monoclinic GaSi3Sb [Cc]; r2SCAN+rVV10; cell volume (20 atoms): 463.0 Å³
tetragonal HfAu [P4/nmm]; PBE0; cell volume (4 atoms): 77.64 Å³; volume per atom: 19.41 Å³
rhombohedral PbSnSSe [R3m]; r²SCAN; cell volume (hexagonal axes, 12 atoms): 323.6 Å³; volume per atom: 26.97 Å³
tetragonal Sc2Rh4InAl [P4/mmm]; PBEsol; cell volume: 122.4 Å³; number of formula units Z: 1
orthorhombic BaPbZr2O6 [Amm2]; PBEsol; cell volume: 291.0 Å³; number of formula units Z: 2
tetragonal TcBeGa2 [I4/mmm]; r²SCAN; cell volume (Z = 2): 103.5 Å³
cubic Zr4Pt4In3Te [P-43m]; r²SCAN; cell volume (12 atoms): 261.8 Å³
Li2TaNbO6 [Pmm2]; r²SCAN; cell volume: 123.3 Å³; number of formula units Z: 1
tetragonal lithium nitride hydride [I41/a]; r²SCAN; cell volume: 228.1 Å³; number of atoms in the cell: 24
orthorhombic HfSnO4 [Cmmm]; PBEsol; cell volume (12 atoms): 148.4 Å³
rhombohedral LiInAg6O4 [R-3m]; PBEsol; cell volume (hexagonal axes, 36 atoms): 642.9 Å³; volume per atom: 17.86 Å³
wurtzite indium monoantimonide; RPBE+D3; cell volume: 142.3 Å³; number of atoms in the cell: 4
tetragonal MgTiGa6 [P4/mmm]; optB86b-vdW; cell volume (8 atoms): 132.3 Å³
tetragonal LiHgPS4 [I-4]; r2SCAN+rVV10; cell volume: 322.0 Å³; number of formula units Z: 2; volume per atom: 23.00 Å³
B2 WMo [Pm-3m]; PBE; cell volume: 31.97 Å³; number of formula units Z: 1
Na4Pd3AuPb4 [C222]; SevenNet-0 (machine-learned potential); cell volume (Z = 2): 568.9 Å³